- trigonal Nb4Ru2Mo3 (P-3m1): DFT-LDA density of states N(E) averaged over approximately E_F ± 0.2 eV 0.663 states/eV per atom
- rhombohedral CdSiO3 (R-3): RPA@r2SCAN ΔH_f -2.25 eV atom⁻¹; vs observed: CdSiO3 (monoclinic, P21/c): formation enthalpy = -1189 kJ/mol (298 K)
- orthorhombic Hf2ZrTiO8 (Cmm2), +1.2% biaxial strain in the (001) plane: DFT (PBEsol) softest optical mode frequency at q = 0 (negative if unstable) 66.80 1/cm, mean electronic dielectric constant ε_∞ 5.540, mean long-wavelength refractive index 2.354
- monoclinic C26H28Cl2N4O2RuS2 (C2): r2SCAN+rVV10 electron effective mass at 3° from [10−1] 3.4 m_0, electron effective mass along the b axis 8.7 m_0, electron effective mass along a direction 23° from the reciprocal axis c* 9.5 m_0